trigonal Ga2V3TaC2 (space group P3m1, No. 156), (11-20)-oriented surface, 5.9 Å thin film | HSE06 | work function 3.75 eV
cubic InCu4Sc (space group F-43m, No. 216), (111)-oriented surface, outermost layer 3 Cu, subsurface Sc | r2SCAN | work function 4.92 eV
hexagonal Sn2Ga3RhY3 (space group P-62m, No. 189), (10-10)-oriented surface, 18.6 Å thin film | HSE06 | work function 3.53 eV
Zr8C2N3 (space group C2/m), (20-1) surface | r2SCAN | work function 3.37 eV
orthorhombic BiAgSr (space group Pnma, No. 62), (101)-oriented surface | r2SCAN+rVV10 | work function 3.79 eV
orthorhombic Ti2Zr3Si3 (space group Pnma, No. 62), (201)-oriented surface | r2SCAN | work function 3.70 eV
orthorhombic Ni3Dy2B6 (space group Cmmm, No. 65), (010)-oriented surface, outermost layer half a layer of Dy, subsurface 2 B | r2SCAN | work function 2.69 eV
L21 GaZrNi2, (111)-oriented surface, outermost layer half a layer of Ni, subsurface Zr | r2SCAN | work function 3.59 eV
L21 SnTiFe2, (100)-oriented surface, outermost layer TiSn, subsurface 2 Fe | r2SCAN | work function 3.96 eV
tetragonal MnPdCaGe2 (space group I-4m2, No. 119), (100)-oriented surface, 4.1 Å thin film | MS0 | work function 3.51 eV
ScMo2Al4 (space group I4/mmm), (101) surface, 8.2 Å film | r2SCAN | work function 4.60 eV
ZnPt2Ge2, (11-20) thin film, thickness ≈ 9 Å, indices referred to the ordered cell, Pd substituted for the outermost Pt | HISS | work function 4.59 eV
orthorhombic FeMn3Ge2 (space group Ibam, No. 72), (010)-oriented surface | r2SCAN | work function 4.14 eV
L12 Mg3In (space group Pm-3m), (100) surface, ending in MgIn over 2 Mg | r2SCAN | work function 3.94 eV
CuAu-type PtNi, (100)-oriented surface, outermost layer Pt, subsurface Ni | r2SCAN | work function 4.87 eV
Nd5Ge3C (space group P63/mcm), (0001) surface | r2SCAN | work function 2.37 eV